crystal  space group  theory  result
monoclinic InPdCa$_2$O$_6$  P2$_1$/c  r2SCAN  net magnetization 0.095 T; spin polarisation at the Fermi level -83 %
orthorhombic RuBrCl$_2$  Ama2  r²SCAN+rVV10  unscreened plasma frequency 2.13 eV; Fermi-surface rms average of v$_F$ 2.72 ×10⁵ m/s; product of resistivity and mean free path 34.8 ×10⁻¹⁶ Ω m²; ħω_p,min 0.81 eV; plasma frequency along the direction where it is highest 3.49 eV; resistivity–mean free path product along the best axis 14.8 ×10⁻¹⁶ Ω m²
trigonal V$_8$Nb$_3$Sb  P3m1  r2SCAN  total magnetic moment per atom 0.00 μB/atom
tetragonal Pt$_6$RhMn  P4/mmm  r2SCAN  elastic modulus c$_{11}$ 367 GPa; elastic modulus c$_{12}$ 168 GPa; elastic modulus c$_{13}$ 199 GPa; elastic modulus c$_{33}$ 326 GPa; elastic modulus c$_{44}$ 100 GPa; elastic modulus c$_{66}$ 63.7 GPa